TiSi2O6 (space group #15); r2SCAN+rVV10; magnetic moment 0.00 μB per formula unit
Ga2Co3Ni3 (space group #47); PBEsol+SOC (remark: another spin order may be lower); net magnetic moment 4.71 μB per formula unit
C9H12Cl2CuN4 (space group #2); r2SCAN+rVV10; net moment 1.00 μB/formula unit
CuPd6Mn2 (space group #136); r2SCAN+rVV10; total magnetic moment 0.00 μB/formula unit
Al6Mn2Mo3 (space group #2); DFT (PBE); magnetic moment 0.00 μB per formula unit
La6FeNiIn2 (space group I4mm); r2SCAN meta-GGA; magnetic moment 0.00 μB/formula unit
SnFeHf (space group #186); r2SCAN meta-GGA; total spin moment per formula unit 0.00 μB
Sn3Sc2Ba (space group #51); r2SCAN meta-GGA; magnetic moment 0.00 μB per formula unit
V2Si2O9 (space group #8); r2SCAN meta-GGA; total spin moment 0.00 μB/formula unit
rock-salt nickelous oxide; WC (remark: other calculations of this phase find no net moment); magnetic moment 1.67 μB per formula unit
Ti5AuN4 (space group #194); DFT (PBEsol); magnetic moment per formula unit 0.00 μB
CrNbP (space group #62); r2SCAN meta-GGA; total magnetic moment per formula unit 1.87 μB
Ir3Ti2Mg (space group #164); r2SCAN meta-GGA (remark: the magnetic order is undecided); magnetic moment per formula unit 0.70 μB
VO (vanadium(II) oxide) (space group #194); r2SCANh; magnetic moment 0.00 μB/formula unit
Ra4GeSiSe8 (space group #26); r2SCAN+rVV10; magnetic moment per formula unit 0.00 μB
Nb2CrMgO6 (space group #146); r2SCAN meta-GGA; total spin moment per formula unit 0.00 μB
AuNiPd4 (space group #123); DFT-LDA (remark: doubtful; another spin order may be lower); magnetic moment 1.40 μB/formula unit
Al7Pt4Ho3 (space group #12); r2SCAN meta-GGA (remark: 4f moments left out); net magnetic moment per formula unit 0.00 μB
CrVO4 (space group Cmm2); r2SCAN+U; total spin moment per formula unit 0.00 μB
VCaO3 (space group #15); r2SCAN+U; net moment per formula unit 0.00 μB
orthorhombic yttrium indate; r2SCAN meta-GGA; magnetic moment 0.00 μB per formula unit
WTaTiZrN5 (space group #160); r2SCAN meta-GGA; magnetic moment 0.00 μB/formula unit
Zr2MgN3 (space group #12); r2SCAN meta-GGA; net magnetic moment 0.00 μB per formula unit
Ti16CaSr7Ba8O48 (space group #107); r2SCANh; total spin moment 0.00 μB/formula unit